L12 CuAu3, +2% (110) biaxial strain; DFT-HSE06 (remark: without LO-TO splitting); highest zone-center phonon frequency 157 cm⁻¹